First-principles data

PtNi4 [I4/m], ε_biax = +2.4% in the (001) plane, all other strains zero; PBEsol+DMFT; Sommerfeld coefficient γ 78.45 mJ/(mol K²)
V4AuC2S [P-6m2]; PBEsol+DMFT; Sommerfeld coefficient γ 16.824 mJ/(mol K²)
V2W3C2N3 [P-6m2]; PBEsol+DMFT; Sommerfeld coefficient γ 6.78 mJ/(mol K²)
MgTiAuCu [F-43m]; PBEsol+DMFT; Sommerfeld coefficient γ 6.484 mJ/(mol K²)
NiIr2Se4 [C2/m], -0.8% uniaxial strain along [001]; PBEsol+DMFT; Sommerfeld coefficient γ 18.221 mJ/(mol K²)
MoFe2Al [Fm-3m], (110)-oriented surface, 6.1 Å thick layer; PBEsol+DMFT (remark: not the ground state); Sommerfeld coefficient γ 9.644 mJ/(mol K²)
Nb3SeS [Cmcm]; PBEsol+DMFT; Sommerfeld coefficient γ 4.350 mJ/(mol K²)
A15 Nb3Si, +1.2% isotropic strain within the (111) plane; PBEsol+DMFT; Sommerfeld coefficient γ 13.836 mJ/(mol K²) [experimental value: unstrained Nb3Si (A15, Pm-3n): Sommerfeld coefficient = 24 mJ/(mol K²)]
TiIrAl2 [Cmmm]; PBEsol+DMFT; Sommerfeld coefficient γ 8.912 mJ/(mol K²)
HfTiV4Mo2N4 [Pmm2], SL with (m, n) = (1, 1); PBEsol+DMFT; Sommerfeld coefficient γ 23.03 mJ/(mol K²)
Nb3W5 [Im-3m]; PBEsol+DMFT; Sommerfeld coefficient γ 8.552 mJ/(mol K²)
HfPd8 [I4/mmm]; PBEsol+DMFT; Sommerfeld coefficient γ 14.274 mJ/(mol K²)